crystal & space group & functional & plasma frequency [eV] & rms Fermi velocity [×10⁵ m/s] & resistivity times mean free path [×10⁻¹⁶ Ω m²] & lowest plasma frequency [eV] & highest plasma frequency [eV] & resistivity times mean free path along best axis [×10⁻¹⁶ Ω m²] \\
\hline
rhombohedral Ag2GaAl4 & R-3m & r²SCAN & 8.10 & 10.9 & 8.85 & 7.01 & 8.60 & 8.02 \\